Calculated properties

Compound  Symmetry  Method  Result
HfTiGe2Si2  F222, no. 22  DFT-PBEsol  unit cell volume 374.6 Å³; number of formula units Z 4
KNaBiCu4O8  Pc, no. 7  DFT (r2SCAN)  cell volume V (Z = 2) 404.7 Å³; volume per atom 13.49 Å³
PrNi5  P6/mmm, no. 191  revTPSS  unit cell volume (Z = 1) 81.24 Å³
Ti4TaC5  I4/m, no. 87  DFT-PBEsol  unit cell volume (20 atoms) 202.8 Å³